| Crystal | Space group | Functional | Result |
|---|---|---|---|
| RhGe4 | P3_121 | r2SCAN meta-GGA | ΔSC 0.34 meV; relative width of the superconducting gap distribution 32 %; λL 110 nm; SC coherence length (ξ) 130 nm; Sommerfeld constant γ including the electron-phonon factor (1 + λ) 5.8 mJ/(K² mol of formula units); density of states at the Fermi level for both spins 0.31 per eV per atom |
| SrPdGe3 | I4mm | r2SCAN meta-GGA | ΔSC 0.16 meV; relative width of the superconducting gap distribution 33 %; λL 46 nm; SC coherence length (ξ) 710 nm; Sommerfeld constant γ including the electron-phonon factor (1 + λ) 5.7 mJ/(K² mol of formula units); density of states at the Fermi level for both spins 0.32 per eV per atom |
| Zr6RuTe2 | P-62m | PBEsol+SOC | ΔSC 0.28 meV; relative width of the superconducting gap distribution 40 %; λL 72 nm; SC coherence length (ξ) 170 nm; Sommerfeld constant γ including the electron-phonon factor (1 + λ) 25 mJ/(K² mol of formula units); density of states at the Fermi level for both spins 0.76 per eV per atom |
| ZrTa3C4 | Pm-3m | PBEsol+SOC | ΔSC 0.87 meV; relative width of the superconducting gap distribution 36 %; λL 36 nm; SC coherence length (ξ) 120 nm; Sommerfeld constant γ including the electron-phonon factor (1 + λ) 9.4 mJ/(K² mol of formula units); density of states at the Fermi level for both spins 0.30 per eV per atom |
| Li3Hg | Fm-3m | r2SCAN meta-GGA | ΔSC 0.41 meV; relative width of the superconducting gap distribution 31 %; λL 39 nm; SC coherence length (ξ) 240 nm; Sommerfeld constant γ including the electron-phonon factor (1 + λ) 6.7 mJ/(K² mol of formula units); density of states at the Fermi level for both spins 0.39 per eV per atom |
| YNiGe | Pnma | r2SCAN meta-GGA | ΔSC 0.073 meV; λL 65 nm; SC coherence length (ξ) 810 nm; Sommerfeld constant γ including the electron-phonon factor (1 + λ) 5.5 mJ/(K² mol of formula units); density of states at the Fermi level for both spins 0.54 per eV per atom; ωp 3.6 eV |
| Pd3Bi2S2 | I213 | PBEsol+SOC | ΔSC 0.024 meV; λL 85 nm; SC coherence length (ξ) 2800 nm; Sommerfeld constant γ including the electron-phonon factor (1 + λ) 6.3 mJ/(K² mol of formula units); density of states at the Fermi level for both spins 0.27 per eV per atom; ωp 2.7 eV |
| ZrRhIn5 | P4/mmm | r2SCAN meta-GGA | ΔSC 0.059 meV; λL 48 nm; SC coherence length (ξ) 1900 nm; Sommerfeld constant γ including the electron-phonon factor (1 + λ) 8.1 mJ/(K² mol of formula units); density of states at the Fermi level for both spins 0.34 per eV per atom; ωp 4.9 eV |
| BaGa4 | I4/mmm | r2SCAN meta-GGA | ΔSC 0.052 meV; λL 49 nm; SC coherence length (ξ) 2400 nm; Sommerfeld constant γ including the electron-phonon factor (1 + λ) 4.4 mJ/(K² mol of formula units); density of states at the Fermi level for both spins 0.27 per eV per atom; ωp 4.8 eV |
| SrAu5 | P6/mmm | r2SCAN meta-GGA | ΔSC 0.068 meV; λL 39 nm; SC coherence length (ξ) 2000 nm; Sommerfeld constant γ including the electron-phonon factor (1 + λ) 7.0 mJ/(K² mol of formula units); density of states at the Fermi level for both spins 0.33 per eV per atom; ωp 6.2 eV |
| MgCu2-type SrAl2 | - | r2SCAN meta-GGA | ΔSC 0.11 meV; λL 44 nm; SC coherence length (ξ) 1000 nm; Sommerfeld constant γ including the electron-phonon factor (1 + λ) 4.5 mJ/(K² mol of formula units); density of states at the Fermi level for both spins 0.45 per eV per atom; ωp 5.3 eV |